Simulation summary

## Ba2Nb2O7 (space group Cmc21, No. 36), self-trapped hole (STH)
r2SCAN results
stabilisation energy of the self-trapped state: 0.69 eV
energy level above the valence band maximum: 1.92 eV
energy cost of the lattice distortion: 1.23 eV

## ScVTe2O8 (space group P21/c, No. 14), self-trapped hole (STH)
r²SCAN+rVV10 results
stabilisation energy of the self-trapped state: 0.57 eV
energy level above the valence band maximum: 1.49 eV
energy cost of the lattice distortion: 0.92 eV
hopping activation energy Ea: 0.15 eV

## ordered CdTe0.75Se0.25 (space group Pmm2, No. 25), self-trapped hole (STH)
r²SCAN+rVV10 results
remark: no self-trapped carrier was found
stabilisation energy of the self-trapped state: 0.00 eV

## BaAl2Ge2O8 (space group C2/c, No. 15), self-trapped electron polaron
r2SCAN results
stabilisation energy of the self-trapped state: 0.46 eV
energy level below the conduction band minimum: 2.80 eV
energy cost of the lattice distortion: 2.34 eV